DFT results

Tl2AsPF8 (C2) by DFT (PBEsol) → unit cell volume (24 atoms) 446.9 Å³
CaSrTe2 (R-3m) by DFT (PBEsol) → unit cell volume (hexagonal axes) 402.4 Å³, number of formula units Z 3
Ag by DFT (LDA) → unit cell volume 64.22 Å³, number of atoms in the cell 4
K3SbS3 (P213) by r2SCAN+rVV10 → unit cell volume 824.9 Å³, number of atoms in the cell 28
CdBe4MgAs4 (P-3m1) by hybrid DFT (HSE06) → unit cell volume 163.0 Å³, number of formula units Z 1, volume per atom 16.30 Å³
K2RbI3 (P-3m1) by DFT (PBEsol) → unit cell volume (Z = 1) 268.7 Å³
CoLaSr (Cmcm) by SevenNet-l3i5 (machine-learned potential) (remark: doubtful: it relaxed to a cell whose proportions differ from the given one's by over 8%) → unit cell volume (Z = 4) 384.4 Å³
GaAuSr2 (Amm2) by mBEEF → unit cell volume 249.7 Å³, number of atoms in the cell 8
Al7AuLa2 (P-4m2) by SCAN → unit cell volume 206.7 Å³, number of formula units Z 1
In3AlLa2Te6 (Cm) by DFT (PBEsol) → unit cell volume (24 atoms) 785.1 Å³, volume per atom 32.71 Å³
CuRh2 (I4/mcm) by MACE-MPA-0 (machine-learned potential) → unit cell volume (12 atoms) 164.9 Å³, volume per atom 13.74 Å³
H2Si2O3 (P321) by r2SCAN+D4 → unit cell volume (Z = 1) 101.4 Å³
Al(NO3)(SeO4)·7H2O (P-1) by r2SCAN+rVV10 → unit cell volume 546.8 Å³, number of atoms in the cell 62, volume per atom 8.820 Å³
SnCaN2 (R-3m) by PET-MAD-S 1.6 (machine-learned potential) → unit cell volume (hexagonal axes) 230.3 Å³, number of atoms in the cell 12, volume per atom 19.19 Å³
Mo4TaZr (Cmmm) by CHGNet 0.3.0 (machine-learned potential) → unit cell volume 205.3 Å³, number of formula units Z 2
Sn2NiCo2 (R3m) by hybrid DFT (HSE06) → unit cell volume (hexagonal axes, 15 atoms) 212.4 Å³, volume per atom 14.16 Å³
Co6InGa3Al2 (Cm) by DFT (PBEsol) → unit cell volume (24 atoms) 286.6 Å³
Pb3ZrO8 (C222) by SevenNet-l3i5 (machine-learned potential) → unit cell volume (Z = 2) 392.0 Å³
Tl4Pd4K3 (I-43m) by DFT (r2SCAN) → unit cell volume (Z = 2) 596.2 Å³
Zr3Ge2 (P4/mbm) by DFT (r2SCAN) → unit cell volume (10 atoms) 194.9 Å³
AlFeCoO4 (P4_122) by r2SCAN+U → unit cell volume (28 atoms) 283.6 Å³
In6Cs8Si7O26 (P1) by r2SCANh → unit cell volume 791.5 Å³, number of atoms in the cell 47
AlGaP2 (P-4m2) by DFT (LDA) → unit cell volume 80.34 Å³, number of formula units Z 1
Cu10Pt2PdCo (Pm) by EAM (force field) → unit cell volume (Z = 1) 172.8 Å³